Simulation summary

[r2SCAN+rVV10] two-layer HfS2: out-of-plane interlayer force constant per unit area = 59.6 GPa/nm, ks = 16.2 GPa/nm, interlayer gap d_gap (nucleus to nucleus) = 3.02 Å